{"compound": "hexagonal Zr4NiGaN2", "space_group": "P-6m2", "method": "PBEsol+DMFT", "largest lasting moment of a d shell in the paramagnet [μB]": 0.067, "largest instantaneous moment of a d shell [μB]": 1.031, "mass enhancement of the quasiparticles": 1.049}
{"compound": "monoclinic Ca4Nb2O9", "space_group": "P2_1/c", "system": "free holes", "method": "r²SCAN+SOC", "remark": "The holes are so heavy that they may hop rather than move in bands, which the calculation assumes", "Seebeck coefficient at 600 K (doping 1e+18 per cm³) [μV/K]": 812, "Seebeck coefficient at 600 K (doping 1e+19 per cm³) [μV/K]": 614, "Seebeck coefficient at 600 K (doping 1e+20 per cm³) [μV/K]": 416, "Seebeck coefficient at 600 K (doping 1e+21 per cm³) [μV/K]": 219}